Calculated properties

1. SrSb4O6Br2 in No. 139, under biaxial strain of +0.75% in the (001) plane: r²SCAN+D3(BJ) computed direct band gap 0.888 eV
2. CaVMoO6 in Cc: r²SCAN+U electron effective mass along [100] 4.5 m0, conduction-band effective mass along b 11 m0
3. C6H4AgN3O3 in No. 2: r²SCAN+rVV10 shifted to the HSE06 gap long-wavelength refractive index 1.92, clamped-ion dielectric permittivity ε(∞) 3.68, RI at 589 nm 1.99, zero-frequency electronic birefringence Δn(0) 0.386, birefringence Δn at 589 nm 0.444, Abbe coefficient 15
4. Zn2Ag2TeO6 in No. 12, temp. 300 K: DFT-r2SCAN 50% quantile of the κ_L-weighted phonon frequency distribution for a 100 nm grain size 72 cm^-1, 90% quantile of the κ_L-weighted phonon frequency distribution for a 100 nm grain size 187 cm^-1
5. IrNiNb2 in No. 123: DFT-r2SCAN formation enthalpy -0.38 eV atom⁻¹
6. Pu2LaRb3Se6 in No. 12: r²SCAN+rVV10 magnitude of the spin contribution to the plutonium magnetic moment in the presence of SOC 4.67 μ_B, total m_s (with SOC) 9.72 μB per formula unit
7. Sc2Rh4ZnIn in R-3m: DFT-r2SCAN electronic density of states at the Fermi level N(E_F) 0.33 per eV per atom
8. SrCo12B6 in R-3m: DFT-r2SCAN magnetization 0.63 T, spin polarization at the Fermi level -13 %
9. Sr6Ag3NaTe14 in No. 193, temperature: 300: Boltzmann equation in PET-MAD, on a structure that the potential relaxed and DFT didn't relative weight of the Wigner coherence term in κ_lat at 300 K (BTE with an ML interatomic potential) 44.95 %, 4ph share of the total scattering rate of heat-carrying phonons at 300 K (phonon BTE with an ML potential) 10.1 %, MFP below which phonons contribute 50% of κ_lat at 300 K (ML potential, BTE) 6.5 nm, a-axis lattice thermal conductivity at 300 K (BTE, machine-learned potential) 0.31 W m⁻¹ K⁻¹, MLIP-BTE κ_l ∥ b at 300 K 0.31 W m⁻¹ K⁻¹, c-axis lattice thermal conductivity at 300 K from the Boltzmann transport equation with a machine-learned potential 0.52 W m⁻¹ K⁻¹
10. RuGd2B6 in No. 55: DFT-r2SCAN magnetic moment 1.56 μB per atom
11. Cr2(PO4)I in P21/c, at 600 K: r²SCAN+U phonon thermal conductivity in the a direction inside one 100 nm grain 1.3 W m⁻¹ K⁻¹, b-axis κ_ph within one 100 nm crystallite 1.1 W m⁻¹ K⁻¹, grain-interior phonon thermal conductivity parallel to c at 100 nm grain size 1.6 W m⁻¹ K⁻¹
12. SnMgF6 in No. 148, (11-20) facet, thickness t = 5.3 Å: DFT-HSE06 conduction band minimum below the vacuum level 3.95 eV